Simulation summary

At the r2SCAN level, NiPd6Al2 (Fmmm) shows a volume of the conventional unit cell (36 atoms) of 506.2 Å³. At the r2SCAN level, Ca₅Zn₂Sb (I4/mcm) shows a volume of the conventional unit cell of 940.5 Å³, a number of atoms in the cell of 32 and a volume per atom of 29.39 Å³. According to PBE, LaAlO3 (Imma) has a volume of the conventional unit cell of 222.9 Å³ and a number of atoms in the cell of 20. According to r2SCAN, Ag7Bi3 (C2/m) has a volume of the conventional unit cell (Z = 2) of 426.3 Å³. According to revTPSS, Nb₅Si₃ (I4/mcm) has a volume of the conventional unit cell (32 atoms) of 509.1 Å³. At the r2SCAN level, Sc4GeTe2S (P2/m) shows a volume of the conventional unit cell of 178.6 Å³ and a number of formula units Z of 1. According to PET-MAD-S 1.6+D3(BJ) (machine-learned potential), Li4In3GaSe8 (R3m) has a volume of the conventional unit cell (hexagonal axes) of 1192 Å³ and a number of formula units Z of 3. According to r2SCAN, K₂Li₂AsBr (R3m) has a volume of the conventional unit cell (hexagonal axes, Z = 3) of 604.9 Å³. According to revPBE+D3(BJ), ZnTe has a volume of the conventional unit cell of 222.9 Å³ and a number of formula units Z of 4. At the rigid-ion Morse (force field) level, Mg₅ZnO₆ (C2/m) shows a volume of the conventional unit cell (24 atoms) of 226.7 Å³ and a volume per atom of 9.448 Å³. According to r2SCAN, NaLi₂LuP₂ (P3̄m1) has a volume of the conventional unit cell (6 atoms) of 103.1 Å³. According to LDA, SnGeSe4 (P2/m) has a volume of the conventional unit cell of 138.6 Å³ and a number of formula units Z of 1. According to PBEsol, InAl₂P₃ (Cc) has a volume of the conventional unit cell (24 atoms) of 526.0 Å³ and a volume per atom of 21.92 Å³. According to PBEsol, GaAl₂Sb₃ (P3m1) has a volume of the conventional unit cell of 174.5 Å³, a number of formula units Z of 1 and a volume per atom of 29.08 Å³. At the PET-MAD-S 1.6 (machine-learned potential) level, rhombohedral AgBiSe₂ shows a volume of the conventional unit cell (hexagonal axes, Z = 3) of 298.9 Å³. According to rev-vdW-DF2, PbCO₃ (Pmmn) has a volume of the conventional unit cell (10 atoms) of 123.6 Å³. At the r2SCAN level, CuAlGe (F4̄3m) shows a volume of the conventional unit cell (12 atoms) of 189.6 Å³. At the PET-OMat-S (machine-learned potential) level, In (Fm3̄m) shows a volume of the conventional unit cell of 110.1 Å³ and a number of atoms in the cell of 4. At the r2SCAN level, Zn2PN3 (Cc) shows a volume of the conventional unit cell (48 atoms) of 500.2 Å³ and a volume per atom of 10.42 Å³. According to PBEsol, YVIr2Sb2 (Pmn21) has a volume of the conventional unit cell (Z = 2) of 243.5 Å³. At the r2SCAN level, YNiAl₃ (Pnma) shows a volume of the conventional unit cell of 346.8 Å³, a number of formula units Z of 4 and a volume per atom of 17.34 Å³. According to r2SCAN, SrSi₂ (P4₃32) has a volume of the conventional unit cell of 280.2 Å³ and a number of formula units Z of 4. According to PBEsol, ZrNiSi4 (R-3m) has a volume of the conventional unit cell (hexagonal axes) of 277.4 Å³ and a number of atoms in the cell of 18. According to r2SCAN, Cr₆ZnAs₆Te (R3m) has a volume of the conventional unit cell (hexagonal axes) of 762.3 Å³, a number of atoms in the cell of 42 and a volume per atom of 18.15 Å³. At the HISS level, Cd₂YBiO₆ (R3) shows a volume of the conventional unit cell (hexagonal axes) of 406.8 Å³, a number of formula units Z of 3 and a volume per atom of 13.56 Å³. According to SG4, Zn₃InSnSe₂ (R3̄m) has a volume of the conventional unit cell (hexagonal axes, 21 atoms) of 413.4 Å³. At the HSE06+D3(BJ) level, Nb₂S (P4/nmm) shows a volume of the conventional unit cell (Z = 2) of 94.80 Å³ and a volume per atom of 15.80 Å³. At the SCC-DFTB (tight binding) level, Ag (R-3m) shows a volume of the conventional unit cell (hexagonal axes) of 173.6 Å³ and a number of atoms in the cell of 9. At the r2SCAN+SOC level, Nb₄TaMo₃ (P4/mmm) shows a volume of the conventional unit cell (8 atoms) of 136.0 Å³. According to GFN1-xTB (tight binding), SiGe2 (P-6m2) has a volume of the conventional unit cell of 282.5 Å³ and a number of formula units Z of 4. According to rigid-ion Morse (force field), MgZnO₂ (Cm) has a volume of the conventional unit cell of 284.4 Å³, a number of formula units Z of 6 and a volume per atom of 11.85 Å³. According to EAM (force field), CoNi2 (P-3m1) has a volume of the conventional unit cell of 33.28 Å³, a number of atoms in the cell of 3 and a volume per atom of 11.09 Å³.